## bulk PdPb₂
DFT-r2SCAN results
relative volume change upon formation from the pure elements: -8.22 %
heat of formation: -64.2 kJ/mol
energy relative to competing phases: -17.7 kJ/mol
Young's modulus: 54.2 GPa
K: 74 GPa
shear modulus (μ): 20 GPa

## VNi₂Ag in P4/mmm
PBEsol+DMFT results
Sommerfeld parameter γ: 12.144 mJ/(mol K²)